According to DFT-r2SCAN, B2 ZrCo (Pm-3m) has an electronic DOS at the Fermi energy of 0.52 per eV per atom.

According to isotropic Eliashberg theory in r2SCAN, YZr2N3 (I4/mmm, #139) (spin-orbit: if heavy) has a superconducting transition temperature from isotropic Eliashberg theory of 11.6 K.

According to DFT-HSE06, Cs3Nb5O14 (P31m) has a calculated smallest direct gap of 5.36 eV and a bandgap calculated with spin–orbit coupling (SOC) of 5.16 eV.

At the r2SCAN+rVV10 level, CsLiLa2Se4 (Cmcm, #63) shows a Vzz at the Cs nucleus of -3.17 ×10²¹ V/m², a ηQ(Cs) of 0.21, a magnitude of CQ(Cs) of 0.263 MHz, a Cs NQR frequency ν_NQR (highest line) of 0.056 MHz, a Vzz at the Li nucleus of -0.063 ×10²¹ V/m² and a ηQ(Li) of 0.27.

According to DFT-HSE06, V2MoCr (Fm-3m, #225) (+0.75% uniaxial strain along [110]) has a lowest zone-center optical phonon frequency (negative if imaginary) of 245.0 cm-1.

At the DFT-r2SCAN level, MnCo5Ga6 (Immm, #71) (remark: metallic, and in good metals electrons carry most of the heat) shows a B/G ratio of 2.39, a longitudinal speed of sound of 5.40 km s⁻¹, a transverse acoustic velocity of 2.80 km s⁻¹, a mean sound speed of 3.13 km s⁻¹, a Debye temperature θD of 406 K and a minimum lattice thermal conductivity of 1.2 W/m-K.

At the r2SCAN+rVV10 level, InAsTe3 (P2_1/m, #11) (remark: without LO-TO splitting) shows an ω_max(Γ) of 196 cm-1.

At the revTPSS level, Ag2ZnGeTe4 (I-4, #82) (+2.4% shear strain between [100] and [001]) shows a calculated minimum direct band gap of 0.191 eV.

At the r2SCAN+rVV10 level, C18H13ClN2O2 (P-1) shows a 2p-projected electron count per N site in the occupied bands of 3.2, a N 2p-band center vs. VBM (occupied states) of -6.39 eV, a 3p-projected electron count per Cl site in the occupied bands of 5.7 and a Cl 3p-band center vs. VBM (occupied states) of -0.91 eV.

According to r2SCAN+rVV10 shifted to the HSE06 gap, La4CoCl5 (C2/m, #12) has a calculated energy difference ΔE (absorption onset minus band gap) of 0.42 eV, a direct absorption edge (α = 10 μm⁻¹) of 1.10 eV, an absorption coefficient at 589 nm from direct transitions of 19 per μm and an ideal solar cell efficiency η (thickness L = 0.5 μm, direct absorption) of 10.9 %.

At the r2SCAN+U level, Tl2CoF4 (C2/m) (remark: elastically unstable) shows a C44 of -0.8 GPa, a C55 of 7.6 GPa, a C66 of 25.1 GPa, a C15 of -2.3 GPa, a C25 of 3.6 GPa and a C35 of 5.5 GPa.

According to r2SCAN+rVV10, selenium monosulfide (P2_12_12_1, #19) has an energy above the hull (EAH) of 56 meV/atom, a cohesive energy of the solid of 2.83 eV/atom and a mass per unit volume of 3.52 g/cm^3. As measured, SeS (phase not stated) has a density of 3.056 g/cm³ (273 K).

According to r2SCAN+rVV10, Tl2HgSnSe4 (I-42m, #121) has an incompressibility of 31 GPa.

At the DFT-r2SCAN level, barium iron arsenide (I4/mmm, #139) shows a u_rms of Ba along c at 298 K of 0.114 Å, a Ba RMS displacement ⊥ c at 298 K of 0.100 Å, a u_rms of Fe along c at 298 K of 0.095 Å, a Fe RMS displacement ⊥ c at 298 K of 0.089 Å, a u_rms of As along c at 298 K of 0.091 Å and an As RMS displacement ⊥ c at 298 K of 0.088 Å.

According to MS0, BaAl2Te4 (Cccm) (remark: doubtful: it includes the strain energy of another functional's geometry) has an E_form of -1.02 eV/atom.

At the DFT-r2SCAN level, LaAu5Ga3 (Cmcm, #63) shows a Re(ε) at 633 nm of -8.5 and an ε2 at 633 nm of 19.

At the r2SCAN+rVV10 level, beta-Cu2HgI4 (I-42m) shows a Vzz at the Cu nucleus of 0.142 ×10²¹ V/m², a ηQ(Cu) of 0.00, a magnitude of CQ(Cu) of 0.756 MHz, a Cu NQR frequency ν_NQR (highest line) of 0.378 MHz, a Vzz at the I nucleus of -30.4 ×10²¹ V/m² and a ηQ(I) of 0.94.

According to DFT-r2SCAN, Sr2Ca2Pd15 (R-3m, #166) has a Re(ε) at 633 nm of -5.6 and an ε2 at 633 nm of 19.

At the r2SCAN with spin–orbit coupling level, holes in the valence band of PbSb2O6-type calcium metaantimonate shows a thermopower S with 1e+18 carriers/cm³ at 600 K of 853 μV/K, a thermopower S with 1e+19 carriers/cm³ at 600 K of 655 μV/K, a thermopower S with 1e+20 carriers/cm³ at 600 K of 457 μV/K and a thermopower S with 1e+21 carriers/cm³ at 600 K of 263 μV/K.

At the DFT-r2SCAN level, TaRuP (P-62m, #189) shows a total spin mag. moment incl. SO coupling of 0.22 μB per formula unit.

According to r2SCAN+rVV10 with HSE06 band edges, ZnGa2O4 (110) (Fd-3m) covered by BaZrO3 (110) (Pm-3m), lattice match 2 has a valence band step from ZnGa2O4 to BaZrO3 of 0.186 eV and a conduction band step from ZnGa2O4 to BaZrO3 of 0.446 eV.

According to DFT-r2SCAN, FeIr3 (P4/mmm) has a ρλ product along the least favorable axis of 11.0 ×10⁻¹⁶ Ω m².

According to DD-RSH-CAM, I on Se's site in BiRhSe (P213) (remark: further charges may be stable) has a (+1/0) thermodynamic transition level above the valence band edge of 0.50 eV and a (+1/0) thermodynamic transition level below the conduction band edge of 0.02 eV.

At the r2SCAN+rVV10 level, K2ReCl4F2 (I4/mmm, #139) shows a magnitude of CQ(Re) of 990 MHz, a Re NQR frequency ν_NQR (highest line) of 297 MHz, a Vzz at the Cl nucleus of 12.9 ×10²¹ V/m², a ηQ(Cl) of 0.05, a magnitude of CQ(Cl) of 25.5 MHz and a Cl NQR frequency ν_NQR (highest line) of 12.8 MHz.